Calculated properties

We ran HSE06 on the (1 0 3) surface of orthorhombic CuSnIrS4 (Imma) (top layer Cu, then 2 S, from the bulk band edges) and found that its surface ionization energy is 6.0 eV.
When tetragonal Ca2Pd4BiSb3 (P-4m2) is calculated with r2SCAN, the permittivity at 633 nm (ε1) is -7.6 and the permittivity at 633 nm (ε2) is 7.6.
We ran SevenNet-l3i5 (machine-learned potential) on rhombohedral CdMg2Zn2Se5 (R3m) and found that its lowest optical phonon at the zone centre (negative if imaginary) is 27.34 cm⁻¹.
When C5H13N3O4S (P-1) is calculated with r2SCAN+rVV10, the electrons per atom (filled shells, N 2p) is 3.8, the band centre from the valence band top (filled shells, N 2p) is -5.35 eV, the electrons per atom (filled shells, S 3p) is 3.8 and the band centre from the valence band top (filled shells, S 3p) is -3.04 eV.
When orthorhombic Hf3CoN (Cmcm) is calculated with r2SCAN, the elastic constant (C44) is 82.7 GPa, the elastic constant (C55) is 126 GPa and the elastic constant (C66) is 120 GPa.
We ran sX-LDA on Fe4TiSi3 (P4/mmm) and found that its calculated smallest direct gap is 0.626 eV.
We ran r2SCAN on the (0 0 1) surface of tetragonal Pt2PdSn (P4/mmm) (top layer a half-occupied layer of PdSn, then 2 Pt) and found that its outer atoms move out from slab middle (Pd) is -0.25 Å and its outer atoms move out from slab middle (Sn) is -0.25 Å.
We ran r2SCAN on In2GaN3 (P-4m2) and found that its hole mass (harmonic mean over directions) is 0.113 m_e.
We ran MACE-MPA-0 (machine-learned potential) on tetragonal SrPtIn6 (P4/mmm) and found that its bulk modulus is 47 GPa.
When rhombohedral RbSbTe2 (R-3m) is calculated with r2SCAN+rVV10, the energy of formation is -0.6 eV per atom.
We ran r2SCAN with HSE06 band edges on AuTi on amorphous SiO2 (remark: a learned potential made the glass; doubtful) and found that its hole barrier is 5.10 eV.
We ran r2SCAN+rVV10 on monoclinic BaCuNpSe3 (P2_1/m) and found that its hole mass (at 2° from a) is 0.46 m_e, its hole mass (at 2° from the normal to the ab plane) is 2.5 m_e and its hole mass (along b) is 6.1 m_e.